Computed values

When YHf₂V (No. 25) is calculated with DFT-PBE, the volume of the unit cell (Z = 1) is 89.65 Å³ and the volume per atom is 22.41 Å³. When Ba₂Y₂Rh₇ (No. 164) is calculated with DFT-PBE, the volume of the unit cell (Z = 1) is 242.8 Å³. We ran DFT-r2SCAN on CaAg₃(CN)₅ (No. 6) and found that its volume of the unit cell is 299.7 Å³, its number of formula units Z is 1 and its volume per atom is 21.41 Å³. We ran DFT-r2SCAN on LiPr(SO₄)₂ (No. 14) and found that its volume of the unit cell (Z = 4) is 629.8 Å³.